Computed values

Crystal  Space group  Functional  Result
Ba2MgAs2  Ibam  PET-OMAD-S (machine-learned potential)  unit cell volume 625.2 Å³; number of formula units Z 4
Li₂NiAlO₄  P2/m  r²SCAN+U  unit cell volume 65.60 Å³; number of atoms in the cell 8
NiAlAs  F-43m  LDA  unit cell volume (12 atoms) 171.4 Å³
BaMg2O3  Immm  PBEsol  unit cell volume 158.2 Å³; number of atoms in the cell 12
La₃Au₄Sn₂  C2/m  PET-OMat-S (machine-learned potential)  unit cell volume 463.1 Å³; number of atoms in the cell 18
Sc₂InY₂N₅  I4mm  PBEsol  unit cell volume (20 atoms) 256.0 Å³
Cd₂HgZn₂Te₅  Cm  Stillinger-Weber (force field)  unit cell volume 631.1 Å³; number of formula units Z 2
V4FeGe3  P-31m  PBEsol  unit cell volume (Z = 2) 211.0 Å³
ZnAlB₄  P6/mmm  PBEsol  unit cell volume 52.01 Å³; number of atoms in the cell 6; volume per atom 8.668 Å³
Tl₃TaO₄  I4̄3m  r²SCAN  unit cell volume (16 atoms) 324.5 Å³
Al₃BP₃Sb  Amm2  r²SCAN+D3(BJ)  unit cell volume (Z = 2) 316.5 Å³
Sm2ZnGa  P4/mmm  PBEsol  unit cell volume (Z = 1) 95.10 Å³